We ran r²SCAN+rVV10 on trigonal CsBaSrPt (space group P3m1, No. 156) and found that its conventional cell volume is 212.0 Å³, its number of atoms in the cell is 4 and its volume per atom is 53.00 Å³. When Ca2Pd2Cd (space group Immm) is calculated with r2SCAN meta-GGA, the conventional cell volume (Z = 2) is 226.4 Å³. When trigonal GaBNP (space group P3m1, No. 156) is calculated with rev-vdW-DF2, the conventional cell volume is 103.7 Å³, the number of atoms in the cell is 8 and the volume per atom is 12.96 Å³. We ran HSE06 hybrid DFT on monoclinic BeTlCl₃ (space group C2/m, No. 12) and found that its conventional cell volume is 546.4 Å³ and its number of formula units Z is 4. When tetragonal ZrWTe₈ (space group P422, No. 89) is calculated with PET-MAD-S 1.6 (machine-learned potential), the conventional cell volume (10 atoms) is 307.8 Å³. We ran r2SCAN meta-GGA on hexagonal La₁₀Si₈O₃ (space group P6/mmm, No. 191) and found that its conventional cell volume (21 atoms) is 488.7 Å³. We ran r2SCAN meta-GGA on tetragonal Ca₂Ni₂GeSi (space group P4mm, No. 99) and found that its conventional cell volume is 112.3 Å³ and its number of formula units Z is 1. When hexagonal Mg₂PtAl₃ (space group P6₃/mmc, No. 194) is calculated with r2SCAN meta-GGA, the conventional cell volume (Z = 2) is 202.9 Å³. We ran r2SCAN meta-GGA on triclinic Y₄Se₅S (space group P1̄, No. 2) and found that its conventional cell volume is 282.3 Å³ and its number of formula units Z is 1. When tetragonal Cs₂Hg₆S₇ (space group P4₂nm, No. 102) is calculated with vdW-DF-cx, the conventional cell volume is 815.4 Å³, the number of formula units Z is 2 and the volume per atom is 27.18 Å³. When tetragonal FePt₃ (space group P4/mmm, No. 123) is calculated with HSE06 hybrid DFT, the conventional cell volume is 58.55 Å³ and the number of formula units Z is 1. When SrLaAsS (space group R3m) is calculated with TM, the conventional cell volume (hexagonal axes) is 341.0 Å³ and the number of atoms in the cell is 12. We ran r²SCAN+rVV10 on orthorhombic Ba₇AsS₅ (space group Cmcm, No. 63) and found that its conventional cell volume (52 atoms) is 1797 Å³. We ran r²SCAN+rVV10 on rhombohedral Ca₃Pb₃Bi₆Te₁₆ (space group R3̄m, No. 166) and found that its conventional cell volume (hexagonal axes, 84 atoms) is 2864 Å³ and its volume per atom is 34.09 Å³. When Pd(BF4)F3 (space group P2/c) is calculated with r2SCAN meta-GGA, the conventional cell volume is 247.7 Å³, the number of formula units Z is 2 and the volume per atom is 13.76 Å³. We ran r2SCAN meta-GGA on LaRh4B4 (space group P42/n) and found that its conventional cell volume is 230.4 Å³ and its number of atoms in the cell is 18. We ran r2SCAN meta-GGA on RhPd2Ga3 (space group P4/mmm) and found that its conventional cell volume is 85.44 Å³, its number of formula units Z is 1 and its volume per atom is 14.24 Å³. When cubic RhPdIn₂ (space group Fm3̄m, No. 225) is calculated with MACE-MPA-0 (machine-learned potential), the conventional cell volume (Z = 4) is 278.3 Å³. When cubic NbRe (space group Pm3̄m, No. 221) is calculated with DFT (PBE), the conventional cell volume (2 atoms) is 32.80 Å³. We ran MACE-MPA-0 (machine-learned potential) on CsCl-type thallium chloride and found that its conventional cell volume is 59.07 Å³ and its number of atoms in the cell is 2. We ran RPBE on zinc-blende ZnSe (space group F4̄3m, No. 216) and found that its conventional cell volume is 195.8 Å³ and its number of formula units Z is 4. We ran DFT (PBEsol) on tetragonal lead titanate (remark: doubtful: it relaxed to a cell whose proportions differ from the given one's by over 8%) and found that its conventional cell volume is 63.38 Å³, its number of atoms in the cell is 5 and its volume per atom is 12.68 Å³. We ran r²SCANh on Cs2Hf5O11 (space group C2/m) and found that its conventional cell volume (Z = 2) is 531.4 Å³. We ran rev-vdW-DF2 on monoclinic Ga₄S₃Se₂Te (space group Cm, No. 8) and found that its conventional cell volume is 442.4 Å³, its number of formula units Z is 2 and its volume per atom is 22.12 Å³.